With GGA-PBEsol, we obtain for In₃Ga₂Te₅ in C2/m a cell volume of 546.6 Å³ and a number of formula units Z of 2. With r2SCAN+U, we obtain for ZrTiF₆ in Fm3̄m a volume of the unit cell of 564.2 Å³ and a number of formula units Z of 4. Calculations on In₄AsPSb₂ in Cm with r²SCAN yield a unit cell volume of 494.7 Å³ and a number of formula units Z of 2. With BKS (force field), we obtain for α-cristobalite silica in P4₁2₁2 a volume of the unit cell of 158.1 Å³ and a number of formula units Z of 4. Calculations on LiAg₅Cl₈ in I4̄ with r²SCAN yield a unit cell volume (Z = 2) of 619.1 Å³ and a volume per atom of 22.11 Å³. Calculations on V5Ru4Co in P4/mmm with r²SCAN yield a unit cell volume (Z = 1) of 132.3 Å³ and a volume per atom of 13.23 Å³. With r2SCAN+D3(BJ), we obtain for YAl₂B₃N₆ in P6̄m2 a unit-cell volume of 138.0 Å³ and a number of formula units Z of 1. Calculations on CsIrTe₂ in P6₃/mmc with vdW-DF3-opt2 yield a unit cell volume of 245.3 Å³ and a number of formula units Z of 2. Calculations on NiZrSe₅ in Pmn2₁ with r2SCAN+rVV10 yield a cell volume V of 301.3 Å³ and a number of atoms in the cell of 14. With r²SCAN, we obtain for Lu2U3O10 in C2/m a unit-cell volume of 377.4 Å³ and a number of formula units Z of 2. With GGA-PBE, we obtain for Tb2Ni5Pb in Cmcm a cell volume (Z = 4) of 550.1 Å³ and a volume per atom of 17.19 Å³. Calculations on Sr2V3O9 in Cc with HSE yield a volume of the conventional unit cell (56 atoms) of 744.2 Å³. With r2SCAN+rVV10, we obtain for Cs₂TlBiSb₂ in Cm a volume of the conventional unit cell of 482.9 Å³ and a number of atoms in the cell of 12. Calculations on MgBe₁₅Ge₁₆P₃₂ in P4̄ with HSE yield a volume of the conventional unit cell (64 atoms) of 1130 Å³ and a volume per atom of 17.66 Å³. Calculations on cesium strontium bromide in Pnma with MACE-MPA-0 (machine-learned potential) yield a cell volume V of 834.3 Å³ and a number of formula units Z of 4. Calculations on Ti₂TaAl in P4/mmm with LDA yield a unit cell volume (Z = 1) of 63.84 Å³ and a volume per atom of 15.96 Å³.